Calculated properties

We ran r2SCAN meta-GGA on a (103)-oriented surface of orthorhombic UZr$_2$C$_3$ (Immm) and found that its adsorption energy of whole NH3 in r2SCAN is -0.78 eV.